DFT results

## CaLaON (#123)
DFT (r2SCAN) results
static dielectric constant: 191.0